Computed values

Crystal  Space group  Method  Electronic permittivity by r2SCAN
BiLiTe2  R-3m, No. 166  r²SCAN  14.85